DFT results

LiFe3O6 (R3) by r2SCAN+U -> total magnetic moment per atom 0.3 μ_B/atom